Calculations on Y4AlGa3O12 [P-1, No. 2] with DFT-HSE06 yield a cell volume V of 215.3 Å³ and a number of atoms in the cell of 20. With r²SCAN+rVV10, we obtain for Tl4PbSe3 [P4/ncc, No. 130] a cell volume V of 921.3 Å³ and a number of atoms in the cell of 32. Calculations on NaYTe4O10 [P42/nbc] with vdW-DF2 yield a cell volume V (64 atoms) of 1169 Å³. With DFT-r2SCAN, we obtain for Ti2Ru3Ni2Al3 [C2/m, No. 12] a volume of the unit cell (Z = 2) of 264.1 Å³ and a volume per atom of 13.20 Å³. Calculations on Se (elemental selenium) [Pbam, No. 55] with DFT (LDA) (remark: doubtful: it relaxed to a cell whose proportions differ from the given one's by over 8%) yield a volume of the conventional unit cell (4 atoms) of 89.27 Å³ and a volume per atom of 22.32 Å³. Calculations on Li8SnSiO8 [Amm2] with DFT-PBEsol yield a unit cell volume (36 atoms) of 351.1 Å³. With DFT-PBEsol, we obtain for GeSi3 [Pmmn] a unit-cell volume of 164.9 Å³ and a number of atoms in the cell of 8. With DFT-r2SCAN, we obtain for Ti8O13 [C2/m] a conventional cell volume of 454.4 Å³, a number of atoms in the cell of 42 and a volume per atom of 10.82 Å³. Calculations on CdBiO2Cl [P21/m, No. 11] with PBE+D3(BJ) yield a unit cell volume of 191.1 Å³, a number of formula units Z of 2 and a volume per atom of 19.11 Å³. Calculations on BaCaPtAl [R3m, No. 160] with AM05 yield a unit-cell volume (hexagonal axes, Z = 3) of 391.4 Å³ and a volume per atom of 32.62 Å³. With MS-B86bl, we obtain for HgRhNiIn [F-43m, No. 216] a conventional cell volume of 255.2 Å³, a number of atoms in the cell of 16 and a volume per atom of 15.95 Å³. Calculations on SiC (carborundum) [P63/mmc, No. 194] with PET-OMAD-S (machine-learned potential) yield a volume of the conventional unit cell of 33.37 Å³ and a number of formula units Z of 2. Calculations on LiSbVO4 [P4322, No. 95] with PBE+U yield a cell volume of 366.8 Å³ and a number of atoms in the cell of 28. With DFT-r2SCAN, we obtain for cubic caesium manganese fluoride [Pm-3m, No. 221] (remark: not the ground state) a conventional cell volume (Z = 1) of 80.76 Å³ and a volume per atom of 16.15 Å³. Calculations on PtAg5 [Cmmm] with DFT-r2SCAN yield a cell volume V of 202.0 Å³, a number of formula units Z of 2 and a volume per atom of 16.84 Å³. With DFT-HSE06, we obtain for Lu2Pd3ZnSi4 [P-4m2, No. 115] a unit cell volume of 166.3 Å³ and a number of formula units Z of 1. Calculations on Co4AsP3Te4 [Cm, No. 8] with DFT-r2SCAN yield a volume of the conventional unit cell (Z = 2) of 416.5 Å³ and a volume per atom of 17.36 Å³. With DFT-PBE, we obtain for KSrHfBiO6 [F-43m, No. 216] a unit cell volume (40 atoms) of 582.1 Å³. With DFT-r2SCAN, we obtain for Rh (elemental rhodium) [R-3m, No. 166] a volume of the conventional unit cell (hexagonal axes) of 123.8 Å³, a number of atoms in the cell of 9 and a volume per atom of 13.75 Å³. Calculations on Pb3Hg2SeTe4 [R-3m] with DFT-PBEsol yield a cell volume V (hexagonal axes) of 891.5 Å³ and a number of atoms in the cell of 30. Calculations on Li5CaZn5Sn [Cm, No. 8] with SG4 yield a cell volume V (Z = 2) of 408.0 Å³. Calculations on Cu4As7TeO24 [C2, No. 5] with DFT-r2SCAN yield a unit cell volume (72 atoms) of 740.9 Å³. Calculations on Na2CdGeSeS3 [Cm, No. 8] with vdW-DF3-opt1 yield a cell volume of 343.8 Å³ and a number of formula units Z of 2. Calculations on Ru2NiAl3 [Cmmm, No. 65] with DFT-HSE06 yield a conventional cell volume of 152.3 Å³ and a number of formula units Z of 2. With CHGNet 0.3.0 (machine-learned potential), we obtain for NiCdTi2O6 [R3, No. 146] a conventional cell volume (hexagonal axes, Z = 3) of 336.9 Å³. With DFT-r2SCAN, we obtain for Zr4InC2Te [P-6m2, No. 187] a cell volume V (8 atoms) of 146.6 Å³. Calculations on Fe2RbSe2 [I4/mmm, No. 139] with PET-OMat-S (machine-learned potential) yield a conventional cell volume of 222.7 Å³, a number of atoms in the cell of 10 and a volume per atom of 22.27 Å³. Calculations on YTiVIr2 [I-4m2] with DFT-r2SCAN yield a unit cell volume of 185.2 Å³ and a number of atoms in the cell of 10. Calculations on AsBi3Se2Te4 [Imm2, No. 44] with DFT-PBEsol yield a volume of the conventional unit cell of 577.2 Å³ and a number of atoms in the cell of 20. Calculations on W2B (tungsten hemiboride) [I4/mcm, No. 140] with DFT-PBEsol yield a volume of the unit cell of 145.6 Å³ and a number of atoms in the cell of 12. With rMS-RPBEl, we obtain for epsilon-cobalt monosilicide a volume of the conventional unit cell (8 atoms) of 84.96 Å³ and a volume per atom of 10.62 Å³. Calculations on SnTiN2Cl2 [Pmm2] with PBE+D3(BJ) yield a cell volume V of 108.2 Å³, a number of atoms in the cell of 6 and a volume per atom of 18.04 Å³.